Calculated properties

compound	symmetry	experimental value	functional	result
Sc6CoAl2	P-62m, no. 189	-	r2SCAN meta-GGA	hull distance 37 meV atom⁻¹; E_coh per atom 4.30 eV atom⁻¹; total density of states (TDOS) at EF 0.55 per eV per atom; Sommerfeld constant without mass enhancement 11.70 mJ/(mol K²); calculated density 3.37 g/cc
Y4Pd3Ga16	P4/mmm, no. 123	-	r2SCAN meta-GGA	hull distance 0.0 meV atom⁻¹; E_coh per atom 3.83 eV atom⁻¹; total density of states (TDOS) at EF 0.22 per eV per atom; Sommerfeld constant without mass enhancement 12.0 mJ/(mol K²); calculated density 7.09 g/cc
EuMnH5	Pnma, no. 62	-	r2SCAN meta-GGA	hull distance 0.0 meV atom⁻¹; E_coh per atom 2.81 eV atom⁻¹; total density of states (TDOS) at EF 0.14 per eV per atom; Sommerfeld constant without mass enhancement 2.31 mJ/(mol K²); calculated density 5.80 g/cc
Ni3C	R-3c, no. 167	Ni3C (trigonal, R-3c): density 7.957 g/cm³	r2SCAN meta-GGA	hull distance 76 meV atom⁻¹; E_coh per atom 5.32 eV atom⁻¹; total density of states (TDOS) at EF 0.67 per eV per atom; Sommerfeld constant without mass enhancement 6.36 mJ/(mol K²); calculated density 8.15 g/cc
La8GaGe5	I-4	-	r2SCAN meta-GGA	hull distance 28 meV atom⁻¹; E_coh per atom 4.72 eV atom⁻¹; total density of states (TDOS) at EF 0.55 per eV per atom; Sommerfeld constant without mass enhancement 18.1 mJ/(mol K²); calculated density 6.18 g/cc
ScZrZnGa	F-43m, no. 216	-	r2SCAN meta-GGA	hull distance 86 meV atom⁻¹; E_coh per atom 3.99 eV atom⁻¹; total density of states (TDOS) at EF 0.33 per eV per atom; Sommerfeld constant without mass enhancement 3.16 mJ/(mol K²); calculated density 6.13 g/cc
Sc3SiN	Pm-3m	-	r2SCAN meta-GGA	hull distance 81 meV atom⁻¹; E_coh per atom 5.54 eV atom⁻¹; total density of states (TDOS) at EF 0.54 per eV per atom; Sommerfeld constant without mass enhancement 6.35 mJ/(mol K²); calculated density 3.62 g/cc
Mn5Co	Cmmm, no. 65	-	r2SCAN meta-GGA	hull distance 52 meV atom⁻¹; E_coh per atom 3.54 eV atom⁻¹; total density of states (TDOS) at EF 0.66 per eV per atom; Sommerfeld constant without mass enhancement 9.36 mJ/(mol K²); calculated density 6.80 g/cc
Ca2PdZn4Ge3	P-4m2	-	r2SCAN meta-GGA	hull distance 55 meV atom⁻¹; E_coh per atom 3.03 eV atom⁻¹; total density of states (TDOS) at EF 0.29 per eV per atom; Sommerfeld constant without mass enhancement 6.9 mJ/(mol K²); calculated density 5.95 g/cc
TiRh4Zn3	P4/mmm, no. 123	-	r2SCAN meta-GGA	hull distance 0.0 meV atom⁻¹; E_coh per atom 4.54 eV atom⁻¹; total density of states (TDOS) at EF 0.34 per eV per atom; Sommerfeld constant without mass enhancement 6.40 mJ/(mol K²); calculated density 10.06 g/cc
SrCo2P4	I4/mmm, no. 139	-	r2SCAN meta-GGA	hull distance 57 meV atom⁻¹; E_coh per atom 4.22 eV atom⁻¹; total density of states (TDOS) at EF 0.44 per eV per atom; Sommerfeld constant without mass enhancement 7.28 mJ/(mol K²); calculated density 4.74 g/cc
Cu14AuGe	Amm2, no. 38	-	r2SCAN meta-GGA	hull distance 38 meV atom⁻¹; E_coh per atom 3.84 eV atom⁻¹; total density of states (TDOS) at EF 0.33 per eV per atom; Sommerfeld constant without mass enhancement 12.5 mJ/(mol K²); calculated density 9.91 g/cc; E_form (SOC) 0.024 eV atom⁻¹
type-II clathrate RbNa2Ge17	-	-	r2SCAN meta-GGA	hull distance 11 meV atom⁻¹; E_coh per atom 3.50 eV atom⁻¹; total density of states (TDOS) at EF 0.33 per eV per atom; Sommerfeld constant without mass enhancement 15.4 mJ/(mol K²); calculated density 4.84 g/cc
Ir6ZnGa5	Immm, no. 71	-	r2SCAN meta-GGA	hull distance 0.0 meV atom⁻¹; E_coh per atom 5.32 eV atom⁻¹; total density of states (TDOS) at EF 0.15 per eV per atom; Sommerfeld constant without mass enhancement 4.2 mJ/(mol K²); calculated density 15.78 g/cc; E_form (SOC) -0.423 eV atom⁻¹
Rb3Ag2CaCl9	P-3m1	-	r2SCAN+rVV10	hull distance 49 meV atom⁻¹; E_coh per atom 3.27 eV atom⁻¹; total density of states (TDOS) at EF 0.30 per eV per atom; Sommerfeld constant without mass enhancement 10.6 mJ/(mol K²); calculated density 3.37 g/cc
CoNiRh2	P4/mmm, no. 123	-	r2SCAN meta-GGA	hull distance 16 meV atom⁻¹; E_coh per atom 5.06 eV atom⁻¹; total density of states (TDOS) at EF 0.78 per eV per atom; Sommerfeld constant without mass enhancement 7.32 mJ/(mol K²); calculated density 10.66 g/cc
Cs3RbCa2F9	P-3m1, no. 164	-	r2SCAN meta-GGA	hull distance 75 meV atom⁻¹; E_coh per atom 4.20 eV atom⁻¹; total density of states (TDOS) at EF 0.93 per eV per atom; Sommerfeld constant without mass enhancement 33.0 mJ/(mol K²); calculated density 3.88 g/cc
Mg2Ag2Sn	P4/mbm, no. 127	-	r2SCAN meta-GGA	hull distance 77 meV atom⁻¹; E_coh per atom 2.58 eV atom⁻¹; total density of states (TDOS) at EF 0.31 per eV per atom; Sommerfeld constant without mass enhancement 3.60 mJ/(mol K²); calculated density 6.37 g/cc; E_form (SOC) -0.100 eV atom⁻¹
CaIr4As12	Im-3	-	r2SCAN meta-GGA	hull distance 76 meV atom⁻¹; E_coh per atom 4.35 eV atom⁻¹; total density of states (TDOS) at EF 0.29 per eV per atom; Sommerfeld constant without mass enhancement 11.6 mJ/(mol K²); calculated density 8.92 g/cc; E_form (SOC) -0.518 eV atom⁻¹
Pd9Sn2Sb	P4/mmm, no. 123	-	r2SCAN meta-GGA	hull distance 17 meV atom⁻¹; E_coh per atom 4.29 eV atom⁻¹; total density of states (TDOS) at EF 0.30 per eV per atom; Sommerfeld constant without mass enhancement 8.4 mJ/(mol K²); calculated density 11.33 g/cc; E_form (SOC) -0.452 eV atom⁻¹
BiAm3O3	C2/m, no. 12	-	r2SCAN meta-GGA	hull distance 0.0 meV atom⁻¹; E_coh per atom 5.11 eV atom⁻¹; total density of states (TDOS) at EF 0.62 per eV per atom; Sommerfeld constant without mass enhancement 10.29 mJ/(mol K²); calculated density 11.31 g/cc; E_form (SOC) -2.645 eV atom⁻¹
ScRhZn	Cmcm, no. 63	-	r2SCAN meta-GGA	hull distance 53 meV atom⁻¹; E_coh per atom 4.40 eV atom⁻¹; total density of states (TDOS) at EF 0.55 per eV per atom; Sommerfeld constant without mass enhancement 3.90 mJ/(mol K²); calculated density 7.14 g/cc
Y3Mg3AgAu2	P-62m	-	r2SCAN meta-GGA	hull distance 0.0 meV atom⁻¹; E_coh per atom 3.62 eV atom⁻¹; total density of states (TDOS) at EF 0.74 per eV per atom; Sommerfeld constant without mass enhancement 15.75 mJ/(mol K²); calculated density 6.79 g/cc; E_form (SOC) -0.616 eV atom⁻¹
Pd4Au3Sn	I4/mmm, no. 139	-	r2SCAN meta-GGA	hull distance 14 meV atom⁻¹; E_coh per atom 4.02 eV atom⁻¹; total density of states (TDOS) at EF 0.37 per eV per atom; Sommerfeld constant without mass enhancement 6.96 mJ/(mol K²); calculated density 14.32 g/cc; E_form (SOC) -0.283 eV atom⁻¹
TiFe4Rh	F-43m, no. 216	-	r2SCAN meta-GGA	hull distance 113 meV atom⁻¹; E_coh per atom 4.96 eV atom⁻¹; total density of states (TDOS) at EF 0.85 per eV per atom; Sommerfeld constant without mass enhancement 12.00 mJ/(mol K²); calculated density 7.98 g/cc
BaPt4In6	I-42m, no. 121	-	r2SCAN meta-GGA	hull distance 25 meV atom⁻¹; E_coh per atom 4.24 eV atom⁻¹; total density of states (TDOS) at EF 0.35 per eV per atom; Sommerfeld constant without mass enhancement 9.0 mJ/(mol K²); calculated density 10.55 g/cc; E_form (SOC) -0.658 eV atom⁻¹
ScHf5Rh6	Cmmm, no. 65	-	r2SCAN meta-GGA	hull distance 53 meV atom⁻¹; E_coh per atom 6.62 eV atom⁻¹; total density of states (TDOS) at EF 0.84 per eV per atom; Sommerfeld constant without mass enhancement 23.8 mJ/(mol K²); calculated density 12.55 g/cc; E_form (SOC) -0.920 eV atom⁻¹
Zr2TiIn3	Cmmm, no. 65	-	r2SCAN meta-GGA	hull distance 0.0 meV atom⁻¹; E_coh per atom 4.26 eV atom⁻¹; total density of states (TDOS) at EF 0.54 per eV per atom; Sommerfeld constant without mass enhancement 7.68 mJ/(mol K²); calculated density 7.54 g/cc
LaZnIn	P6_3mc, no. 186	-	r2SCAN meta-GGA	hull distance 0.0 meV atom⁻¹; E_coh per atom 3.20 eV atom⁻¹; total density of states (TDOS) at EF 0.10 per eV per atom; Sommerfeld constant without mass enhancement 0.69 mJ/(mol K²); calculated density 6.85 g/cc
YbAuCd	Pnma, no. 62	-	r2SCAN meta-GGA	hull distance 0.0 meV atom⁻¹; E_coh per atom 2.88 eV atom⁻¹; total density of states (TDOS) at EF 0.72 per eV per atom; Sommerfeld constant without mass enhancement 5.07 mJ/(mol K²); calculated density 11.69 g/cc; E_form (SOC) -0.733 eV atom⁻¹
Ni4AuSe8	F-43m, no. 216	-	r2SCAN meta-GGA	hull distance 45 meV atom⁻¹; E_coh per atom 3.51 eV atom⁻¹; total density of states (TDOS) at EF 0.63 per eV per atom; Sommerfeld constant without mass enhancement 19.2 mJ/(mol K²); calculated density 6.76 g/cc; E_form (SOC) -0.264 eV atom⁻¹
Sc2ZnSb	Amm2, no. 38	-	r2SCAN meta-GGA	hull distance 86 meV atom⁻¹; E_coh per atom 3.71 eV atom⁻¹; total density of states (TDOS) at EF 0.67 per eV per atom; Sommerfeld constant without mass enhancement 6.32 mJ/(mol K²); calculated density 5.35 g/cc; E_form (SOC) -0.693 eV atom⁻¹